DFT results

1. bilayer with GaS on top of BiOBr: r2SCAN+rVV10 with HSE06 band edges electron barrier from the lower sheet into the upper 1.33 eV
2. Ga4Sb3As (No. 121): r2SCAN+rVV10 and r2SCAN electron Frohlich coupling 0.023, electron polaron binding 0.70 meV, electron polaron mass 0.033 m_e, hole Frohlich coupling 0.070, hole polaron binding 2.1 meV, hole polaron mass 0.33 m_e
3. K2TiO3 (No. 63): r2SCAN quadrupole coupling size (Ti) 10.4 MHz, highest NQR line (Ti) 2.14 MHz
4. Sc6RuIr5 (No. 65): r2SCAN unscreened plasma energy of free electrons 4.76 eV, least unscreened plasma energy over polarisations 4.65 eV, lowest plasmon 11.71 eV, plasmonic quality −ε1/ε2 at 633 nm 0.70, sunlight absorbed by an opaque piece 39 %, daylight through a 10 nm film 39 %
5. CaF2 (No. 136): r2SCAN vibrational free energy (50 K) 45 meV/atom, vibrational free energy (100 K) 43 meV/atom, vibrational free energy (200 K) 29 meV/atom, vibrational free energy (298 K) 7 meV/atom, vibrational free energy (600 K) -103 meV/atom, vibrational free energy (1000 K) -306 meV/atom
6. Mg2Al2Te5 (No. 164): r2SCAN+rVV10 shifted to the HSE06 gap refractive index at 589 nm (across c) 2.89, refractive index at 589 nm (along c) 3.18
7. Ti2PdPtCu2Al2 (P-4m2): r2SCAN reflectance (450 nm) 40 %, reflectance (550 nm) 43 %, reflectance (633 nm) 51 %, reflectance (650 nm) 51 %
8. CsPdHCl6 (No. 2): r2SCAN+rVV10 energy above hull 45 meV/atom, cohesive energy 2.74 eV/atom, density 3.39 g/cm³
9. P-3m1 Sm2O2Se (01-11)/Pm-3m SrTiO3 (100) heterostructure: r2SCAN+rVV10 with HSE06 band edges (remark: 4f levels left out) valence offset (film less substrate) 1.62 eV, conduction offset (film less substrate) 1.26 eV
10. ScPt2Au (No. 119): r2SCAN volume 16.5 Å³ per atom
11. CuSnAs2 (No. 122): r2SCAN colour CIELAB (L*) 61, colour CIELAB (a*) 2, colour CIELAB (b*) -5, colour CIELAB (C*) 6
12. Ba3Rh2WO9 (No. 194): r2SCAN strongest infrared line 650 cm-1, strongest infrared line's intensity 3314 km/mol, total infrared intensity 15611 km/mol, highest polar longitudinal frequency 754 cm-1